## Ca2MnAs2 in Ibam
r²SCAN results
largest on-site spin moment (sphere-integrated): 3.88 μB

## Hf2CoPd in C2/m
r²SCAN results
mean Bader basin volume V$_{Bader}$ of Hf: 14.2 Å³
mean Bader basin volume V$_{Bader}$ of Co: 17.7 Å³
mean Bader basin volume V$_{Bader}$ of Pd: 21.9 Å³

## SrTiO$_3$(110) [Pm$\bar{3}$m]/BiFeO$_3$(11$\bar{2}$0) [R3c] interface
r²SCAN+rVV10 with HSE06 band edges results
VBM of SrTiO$_3$ relative to BiFeO$_3$: -0.358 eV
CBM of SrTiO$_3$ relative to BiFeO$_3$: -0.402 eV
experiment: the interface of SrTiO3 with BiFeO3: valence band offset = 1 eV (BiFeO3's edge is the higher)

## Fe3Co4 in R-3m
r²SCAN results
reflectivity for light of wavelength 450 nm: 55 %
reflectivity for light of wavelength 550 nm: 54 %
reflectivity for light of wavelength 633 nm: 57 %
reflectivity for light of wavelength 650 nm: 58 %

## Ca$_2$PtGa$_7$ in P$\bar{4}$m2
r²SCAN results
interband part of Im ε(ω) at a photon energy of 3 eV: 17
interband part of Im ε(ω) at a photon energy of 5 eV: 7.3

## MgZrRhIr in F$\bar{4}$3m
r²SCAN results
volume-specific absorption cross-section σ$_{abs}$/V of a small sphere in H₂O (400–700 nm): 18 μm²/μm³
volume-specific absorption cross-section σ$_{abs}$/V of a small sphere in H₂O (700–1350 nm): 4.6 μm²/μm³

## ordered Mg$_{0.5}$Zn$_{0.5}$Se$_{0.5}$S$_{0.5}$ in P1, same cell size and shape as MgCdSeS
r²SCAN results
lowest zone-centre optic mode frequency (negative when imaginary): 61.06 cm^-1

## IrZn2Ge in P63/mmc
r²SCAN results
single-crystal elastic constant C11: 277 GPa
single-crystal elastic constant C12: 186 GPa
single-crystal elastic constant C13: 55.5 GPa
single-crystal elastic constant C33: 257 GPa
single-crystal elastic constant C44: 46.1 GPa

## Sc$_3$ZrAl$_2$ in P4/mmm
r²SCAN results
ρλ product along the least favorable axis: 43.6 ×10⁻¹⁶ Ω m²

## BaCaMgSe$_3$ in Cmcm
r²SCAN+rVV10 shifted to the HSE06 gap results
direct absorption onset at α = 1 μm⁻¹: 3.34 eV
calculated energy difference ΔE (absorption onset minus band gap): 0.52 eV
direct absorption onset at α = 10 μm⁻¹: 4.60 eV
direct absorption coefficient at 589 nm: 0.00 per μm
ideal PCE at 0.5 μm absorber thickness (direct transitions only): 2.6 %

## Cu$_2$ZnSnSe$_2$S$_2$ (010) surface in Fmm2, terminated by ZnSnS$_2$ over Se, from the bulk band edges
HSE06 results
surface ionization energy: 5.50 eV

## DyTa7O19 in P-6c2
r²SCAN results
enthalpy of formation: -3.20 eV per atom

## IrPtNiAl$_3$ in P4mm
AM05 results
electronic density of states near the Fermi level (within about 0.2 eV): 0.312 states/eV per atom

## Nd(0001) [P6$_3$/mmc]/Pr(0001) [P6$_3$/mmc] stack
r²SCAN+rVV10 results
W$_{sep}$: 1.98 J/m²
minimum distance across the interface d$_{min}$: 3.60 Å
contact potential across the interface: -0.0148 eV

## Ra$_2$YIrO$_6$ in Fm$\bar{3}$m
r²SCAN results
net magnetization: 0.16 T
spin polarization P at the Fermi energy: -100 %

## Sm(SeO$_3$)Cl (010) surface in Pnma, terminated by O over SmSeOCl
r²SCAN results
outward relaxation of surface O atoms relative to the slab center: 0.01 Å